DFT results

formula	space group	case	method	remark	result
Na2S (111)/SrSi6N8 (010) stack	-	-	r2SCAN+rVV10	-	work of separation 0.816 J/m²; shortest distance across 2.24 Å; interface dipole -2.82 eV
Ti2TaPt	P42/mmc	-	r²SCAN	-	plasma frequency 3.13 eV; rms Fermi velocity 2.97 ×10⁵ m/s; resistivity times mean free path 16.1 ×10⁻¹⁶ Ω m²; lowest plasma frequency 2.77 eV; highest plasma frequency 3.30 eV; resistivity times mean free path along best axis 14.5 ×10⁻¹⁶ Ω m²
Cs2AgCl5	No. 107	-	r2SCAN+rVV10	-	electron density of states mass 9.0 m_e; effective density of conduction states at 300 K 6.8e+20 per cm³; distance to the next conduction band 4.14 eV; hole mass 2.3 m_e; hole density of states mass 2.8 m_e; effective density of valence states at 300 K 1.2e+20 per cm³
Mg2PdH4	No. 15	-	r²SCAN	-	volume 10.9 Å³/atom
ordered MgSe0.8Te0.2	No. 87	-	r²SCAN	-	calculated band gap 2.06 eV
TaV2Mo2	No. 166	-	r²SCAN	-	quadrupole coupling size (V) 0.379 MHz; highest NQR line (V) 0.081 MHz; field gradient Vzz (Mo) -2.53 ×10²¹ V/m²; field gradient's asymmetry (Mo) 0.00; quadrupole coupling size (Mo) 1.35 MHz; highest NQR line (Mo) 0.404 MHz
ordered Mg0.75Cd0.25Se	No. 215	-	r2SCAN+rVV10	-	field gradient's asymmetry (Se) 0.00
NiCu2Al3	No. 65	-	r²SCAN	-	plasma frequency 6.38 eV; rms Fermi velocity 11.3 ×10⁵ m/s; resistivity times mean free path 13.9 ×10⁻¹⁶ Ω m²; lowest plasma frequency 6.04 eV; highest plasma frequency 6.75 eV; resistivity times mean free path along best axis 12.7 ×10⁻¹⁶ Ω m²
PbReO4Cl	Pmn21	electrons	HSE06 + spin-orbit coupling	-	Seebeck coefficient at 300 K (doping 1e+18 per cm³) -680 μV/K; Seebeck coefficient at 300 K (doping 1e+19 per cm³) -482 μV/K; Seebeck coefficient at 300 K (doping 1e+20 per cm³) -287 μV/K; Seebeck coefficient at 300 K (doping 1e+21 per cm³) -101 μV/K
MgHg3Se4	P-43m	-	r2SCAN+rVV10	-	bulk modulus 52 GPa
BaSi3O7	No. 14	hydrogen interstitial (H_{i})	r2SCAN, against HSE06's band edges	-	defect's donor level, below the conduction-band bottom 2.13 eV; defect's deepest level, from the nearer band edge 2.13 eV; defect's acceptor level, above the valence-band top 4.57 eV; formation energy of interstitial H⁺ at the valence-band top, from H2 gas -2.60 eV
Sr3CrAs3	No. 64	-	r2SCAN+rVV10	-	mean Bader charge (Sr) 1.42 e; mean Bader charge (Cr) 0.81 e; mean Bader charge (As) -1.69 e
CaMoNiP2	No. 119	-	r²SCAN	-	nearest neighbours (Mo–P) 2.32 Å; nearest neighbours (Ni–P) 2.32 Å; nearest neighbours (Ca–P) 3.17 Å
Cs4Re2O9	P21	-	r²SCAN	-	density 5.15 g/cm³; energy above competing phases 43 meV/atom; cohesive energy 4.86 eV/atom
MnFe3Rh4	No. 123	-	r²SCAN	-	site moments (Mn) 3.95 μB; site moments (Rh) 1.07 μB
Ti2GeSeS4	No. 11	-	r²SCAN	-	magnetic moment 0.00 μB/atom
O0.625Al0.25Hf0.125 glass	-	fluorine interstitial (F_{i}), site-averaged, electron reservoir at the VBM and atomic reservoir of F2 molecules	r²SCAN	the same calculation in HSE06 failed its lab check; a learned potential made the glass	formation energy (charge 0) -1.47 eV; formation energy (charge -1) -1.07 eV
RbMgPuBr6	P-31c	-	r2SCAN+rVV10	-	electron density of states mass 11 m_e; effective density of conduction states at 300 K 8.8e+20 per cm³; distance to the next conduction band of its spin 0.00 eV; distance to the conduction bottom of the other spin 1.69 eV; hole density of states mass 22 m_e; effective density of valence states at 300 K 2.6e+21 per cm³
NaAlF4 (010) on a Bi12GeO20 (110) substrate	-	-	r2SCAN+rVV10 with HSE06 band edges	-	valence offset (film less substrate) -3.58 eV; conduction offset (film less substrate) 2.34 eV
C16H32CoN2O16P4	P-1	-	r2SCAN+rVV10	-	mean spins with what they induce (Co) 3 μB
Li2Zr3N4	No. 166	-	r²SCAN	-	volume 11.0 Å³/atom
bixbyite Sc2O3	No. 206	interstitial aluminum (Al_{i}) diffusion, triply positive	r²SCAN	-	migration barrier (in all three dimensions) 1.65 eV
Mg2Ag3Al2	No. 12	-	r²SCAN	-	shear modulus 29.4 GPa; Young's modulus 78.2 GPa; Poisson ratio 0.33; density 5.80 g/cm³; hydrostatic bulk modulus 76.6 GPa; universal anisotropy index 1.3
TaAu2Zn	No. 123	-	r²SCAN	-	colour CIELAB (L*) 75; colour CIELAB (a*) 8; colour CIELAB (b*) 6; colour CIELAB (C*) 10
KLa3Sc2Ru4As4O5	No. 123	-	r²SCAN	-	density 6.86 g/cm³; energy above competing phases 24 meV/atom; cohesive energy 5.90 eV/atom; states at Fermi level 0.37 per eV per atom
Y4GeN3	No. 194	(0001) face, top layer Ge, then Y	r²SCAN	-	work function 5.53 eV
MgUI6	No. 162	-	r2SCAN+rVV10	-	hole mass (in the ab plane) 7.7 m_e
Rh5PdZn6	Cmmm	-	r²SCAN	-	states at the Fermi level per eV per atom of its element (Rh 4d) 0.71; states at the Fermi level per eV per atom of its element (Pd 4d) 0.25; states at the Fermi level per eV per atom of its element (Zn 3d) 0.018
Zr7In3N2	No. 65	-	r²SCAN	-	field gradient Vzz (N) 2.26 ×10²¹ V/m²; field gradient's asymmetry (N) 0.17; quadrupole coupling size (N) 1.12 MHz; highest NQR line (N) 0.885 MHz
Mg6Se5S	No. 12	(131) face, top layer Mg6Se5S, then Mg6Se5S	r²SCAN	-	calculated gap at face 2.46 eV
K2MgSi3O8	No. 1	-	r²SCAN	-	electron mass (at 21° from [1−1−1]) 0.51 m_e; electron mass (across that direction) 0.49 m_e
TiIrBe2	No. 225	-	r²SCAN	-	shear modulus 71 GPa; Young's modulus 191 GPa